Calculated properties

crystal & space group & case & method & remark & result \\
\hline
Zn$_{2}$SnSiP$_{4}$ & #82 & oxygen at the phosphorus position & r2SCAN with HSE06 band edges & further charges may be stable & PL band width W(300 K) for hole capture by the -1 state 0.37 eV \\
TbInO3 & P63cm & on the r2SCAN structure & an optimally tuned hybrid & 4f levels left out & calculated smallest direct gap 4.49 eV \\